First-principles data

Compound  Space group  Functional  Total spin moment [μB per formula unit]
Cd5Zn(SH)S5Cl  No. 31  r2SCAN+rVV10  0.00